First-principles data

r2SCAN+rVV10 gives a-C₆₇B₂₈Si₅ (ρ = 2.778 g/cm³) (remark: a learned potential made the glass) a calculated pressure of 7.8 GPa.
r2SCAN+rVV10 gives a-Si₇₆N₂₄ (ρ = 2.488 g/cm³) (remark: a learned potential made the glass) a calculated pressure of -1.4 GPa.